RhNiP (F-43m)
functional: OFR2
cell volume V: 153.6 Å³
number of formula units Z: 4

GdMnSi (P4/nmm)
functional: MACE-MPA-0 (machine-learned potential)
conventional cell volume: 113.4 Å³
number of formula units Z: 2